DFT results

Calculations on PdSe₆Cl₂ (P2₁/c) with r2SCAN+rVV10 yield a cell volume V (18 atoms) of 466.0 Å³.
Calculations on Sn₃SiCGe₃ (Amm2) with hybrid DFT (HSE06) yield a unit cell volume of 379.2 Å³ and a number of formula units Z of 2.
Calculations on MoTa₂ (Cmcm) with rev-vdW-DF2 yield a unit-cell volume (Z = 4) of 204.6 Å³.
With DFT-PBEsol, we obtain for BaAl2TiO6 (R32) a unit cell volume (hexagonal axes) of 322.7 Å³, a number of formula units Z of 3 and a volume per atom of 10.76 Å³.
Calculations on stannite SnCdCu₂S₄ with PET-OMat-S+D3(BJ) (machine-learned potential) yield a cell volume V of 333.3 Å³ and a number of atoms in the cell of 16.
With r2SCAN+D3(BJ), we obtain for SnTaHfSe₆ (P3m1) a conventional cell volume of 220.0 Å³ and a number of atoms in the cell of 9.
Calculations on Sr₁₁C₂N₁₀ (P4₂/mnm) with hybrid DFT (HSE06) yield a unit cell volume (Z = 2) of 913.1 Å³.
With PBE+U, we obtain for Li2MnSiO4 (Pmn21) a unit cell volume of 174.1 Å³ and a number of formula units Z of 2.
Calculations on Cd₃PbSeS₃ (Cm) with SevenNet-0+D3(BJ) (machine-learned potential) yield a unit cell volume of 450.4 Å³ and a number of atoms in the cell of 16.
Calculations on BiInAg (Immm) with PET-OMat-S (machine-learned potential) yield a volume of the conventional unit cell of 312.6 Å³ and a number of atoms in the cell of 12.
With vdW-DF-cx, we obtain for GeSn₂Se₆ (C2/m) a cell volume V of 444.4 Å³, a number of atoms in the cell of 18 and a volume per atom of 24.69 Å³.
With r2SCAN+U+rVV10, we obtain for Fe₂LiRbBr₈ (C2/m) a unit cell volume (24 atoms) of 774.5 Å³.
Calculations on orthorhombic NiGe with hybrid DFT (HSE06) yield a unit cell volume (8 atoms) of 105.3 Å³.
With MACE-MPA-0 (machine-learned potential), we obtain for Al₂WTi (Cmmm) a volume of the unit cell (8 atoms) of 125.1 Å³ and a volume per atom of 15.64 Å³.
With PET-OMat-S (machine-learned potential), we obtain for Mn4InAlB4 (Cmmm) (remark: doubtful: it relaxed to a cell whose proportions differ from the given one's by over 8%) a volume of the conventional unit cell of 197.0 Å³ and a number of formula units Z of 2.
Calculations on hexagonal Laves phase Mg₂Ca with DFT (r2SCAN) yield a unit cell volume of 337.6 Å³ and a number of atoms in the cell of 12.